Simulation summary

orthorhombic ZrSrBaO₄ (Pmmn, orthorhombic) by r2SCAN meta-GGA => cell volume V 900.5 Å³, number of formula units Z 8
cubic Ti₂In₂O₇ (Fd3̄m, cubic) by HSE06 hybrid DFT => cell volume V (Z = 8) 975.0 Å³, volume per atom 11.08 Å³